First-principles data

We ran r2SCAN+rVV10 on rhombohedral LiPb (01-12) on wurtz-stannite AgCd<sub>2</sub>GaS<sub>4</sub> (100) (remark: this method failed a lab check: work of separation) and found that its interface separation energy is 0.74 J m⁻².

We ran Boltzmann equation in r2SCAN, with Zn's mass set to 40 on ZnGeN2 [I-42d] (temperature: 300, mass of: Zn, mass: 40.0) and found that its share of κ<sub>lat</sub> due to interband phonon tunnelling at 300 K (r2SCAN, Boltzmann equation, mass substitution on one element) is 0.57 %, its Γ<sub>4ph</sub>/Γ<sub>total</sub> of heat-carrying phonons at 300 K (r2SCAN, BTE, mass of one element changed) is 3.5 %, its mean free path above which phonons carry half of the heat at 300 K (Boltzmann transport equation, r²SCAN, altered mass for one element) is 350.5 nm, its lattice thermal conductivity along the a axis at 300 K from the Boltzmann transport equation in r2SCAN with the atomic mass of one element changed is 73.76 W m⁻¹ K⁻¹, its b-axis lattice thermal conductivity at 300 K (BTE, r2SCAN) with the atomic mass of one element changed is 73.76 W m⁻¹ K⁻¹ and its c-axis lattice thermal conductivity at 300 K from the Boltzmann transport equation in r2SCAN with the atomic mass of one element altered is 89.48 W m⁻¹ K⁻¹.